HgCdSeTe (space group No. 156) | GGA-PBE | unit-cell volume: 135.3 Å³ | number of formula units Z: 1
strontium chromium nitride (Sr2CrN3) (space group No. 2) | PET-OMat-S (machine-learned potential) | unit cell volume: 190.0 Å³ | number of atoms in the cell: 12 | volume per atom: 15.83 Å³
Ga2Se3S2 (space group No. 8) | r2SCAN+D3(BJ) | volume of the unit cell: 321.0 Å³ | number of formula units Z: 2 | volume per atom: 22.93 Å³
PbSi2Ge3 (space group No. 21) | GGA-PBE | unit cell volume: 602.8 Å³ | number of atoms in the cell: 24
yttrium gold sulfide (YAu3S3) (space group No. 15) | r2SCAN+rVV10 | unit cell volume (56 atoms): 1242 Å³
chalcopyrite AlCuS2 | OFR2 | unit-cell volume: 290.4 Å³ | number of atoms in the cell: 16
In6Sn3Te11Se (space group No. 8) | r2SCAN+rVV10 | cell volume V (42 atoms): 1308 Å³ | volume per atom: 31.14 Å³
Zn2CdInGa2 (space group P4mm) | r²SCAN | volume of the unit cell: 114.6 Å³ | number of formula units Z: 1
intermetallic AlCu (space group No. 221) | GGA-PBEsol | unit cell volume (Z = 1): 26.28 Å³
tantalum rhodium boride (TaRh2B4) (space group No. 71) | AM05 | unit-cell volume (Z = 2): 130.8 Å³
NbTaCS (space group No. 44) | GGA-PBE | unit cell volume: 107.9 Å³ | number of formula units Z: 2 | volume per atom: 13.49 Å³
hafnium antimonide (Hf3Sb2) (space group No. 166) | r²SCAN | unit cell volume (hexagonal axes, 30 atoms): 722.7 Å³
TlPb2Cl2F5 (space group R3m) | r2SCAN+rVV10 | unit cell volume (hexagonal axes): 527.4 Å³ | number of formula units Z: 3 | volume per atom: 17.58 Å³
CaPtPd2 (space group P4/mmm) | GGA-PBEsol | volume of the unit cell: 66.06 Å³ | number of formula units Z: 1 | volume per atom: 16.52 Å³
copper niobium oxide (Cu5NbO4) (space group No. 2) | r²SCAN | unit-cell volume (80 atoms): 1031 Å³
MgCdCa2O4 (space group R3m) | r²SCAN | cell volume V (hexagonal axes): 380.6 Å³ | number of atoms in the cell: 24
Hf4BN3 (space group No. 221) | PET-MAD-S 1.6 (machine-learned potential) | unit cell volume (Z = 1): 97.60 Å³
lead tin sulfide (PbSnS2) (space group No. 166) | r2SCAN+SOC | unit cell volume (hexagonal axes): 305.1 Å³ | number of atoms in the cell: 12
magnesium vanadium sulfide (MgV4S8) (space group No. 216) | r²SCAN | volume of the unit cell: 961.2 Å³ | number of formula units Z: 4
intermetallic TiW7 (space group No. 229) | GGA-PBE | unit-cell volume: 257.7 Å³ | number of formula units Z: 2 | volume per atom: 16.10 Å³
yttrium scandium gallium nitride (Y6ScGaN8) (space group No. 12) | SevenNet-l3i5 (machine-learned potential) | conventional cell volume (32 atoms): 441.9 Å³
intermetallic KNaTlBi (space group No. 216) | r2SCAN+rVV10 | cell volume (16 atoms): 500.3 Å³ | volume per atom: 31.27 Å³
Ca2NaC6S2 (space group No. 160) | r²SCAN | volume of the conventional unit cell (hexagonal axes, Z = 3): 541.9 Å³ | volume per atom: 16.42 Å³
CsLi4F5 (space group I41/amd) | r2SCAN+rVV10 | conventional cell volume: 454.0 Å³ | number of atoms in the cell: 40
B2 OsTi | r²SCAN | volume of the conventional unit cell: 29.24 Å³ | number of formula units Z: 1
Li4Bi3 (space group Pmmm) | vdW-DF3-opt2 | unit cell volume (Z = 2): 314.7 Å³ | volume per atom: 22.48 Å³
C8H4Cu2IN5 (space group No. 15) | r2SCAN+rVV10 | conventional cell volume (160 atoms): 1963 Å³
Fr2Se2O5 (space group No. 8) | r2SCAN+rVV10 | cell volume (Z = 2): 396.4 Å³
molybdenum boride (Mo2B) (space group No. 194) | r²SCAN | unit cell volume: 77.88 Å³ | number of atoms in the cell: 6 | volume per atom: 12.98 Å³
β-MgSO4 | r²SCAN | unit cell volume (Z = 4): 272.9 Å³ | volume per atom: 11.37 Å³
intermetallic Fe2Rh (space group No. 123) | r²SCAN | volume of the conventional unit cell: 77.04 Å³ | number of atoms in the cell: 6
intermetallic ScTa2Ru (space group No. 71) | GGA-PBEsol | unit cell volume (8 atoms): 135.8 Å³